Calculated properties

Q: What does r2SCAN+rVV10 give for monoclinic EuRbAsS3 [P21/c]?
A: The magnetic moment is 7.00 μB/formula unit.

Q: What does r2SCAN+rVV10 give for trigonal Al2Co2S5 [P3m1]?
A: The magnetic moment is 0.00 μB/formula unit.

Q: What does HSEsol give for hexagonal GaFe3Ta2 [P63/mmc] (remark: other calculations of this phase find no net moment)?
A: The magnetic moment is 5.81 μB/formula unit.

Q: What does r2SCAN+rVV10 give for cubic HgTl2Br4 [Fd-3m]?
A: The magnetic moment is 0.00 μB/formula unit.